Compound	Symmetry	Theory	Result
tetragonal Ga2SbSe4	#126	r²SCAN+rVV10	volume of the conventional unit cell 736.1 Å³; number of formula units Z 4
monoclinic potassium bismuth oxide (KBiO2)	#15	r²SCAN+rVV10	cell volume (Z = 4) 294.7 Å³
orthorhombic bismuth selenoiodide (BiSeI)	#62	DFT-PBEsol	conventional cell volume 383.3 Å³; number of atoms in the cell 12
Co3Fe	Pm-3m	SevenNet-0 (machine-learned potential)	unit cell volume (4 atoms) 44.79 Å³
monoclinic Al2Ga2P2AsSb	#8	GFN1-xTB (tight binding)	unit cell volume 370.4 Å³; number of atoms in the cell 16
tetragonal cesium titanium tungsten nitride (Cs2TiWN4)	#82	PBEsol0+SOC	unit cell volume 312.0 Å³; number of formula units Z 2
O2BrF	Cc	rev-vdW-DF2	volume of the conventional unit cell (Z = 4) 258.5 Å³
monoclinic In2Al2P3As	#6	PET-OMat-S+D3(BJ) (machine-learned potential)	cell volume V 374.6 Å³; number of formula units Z 2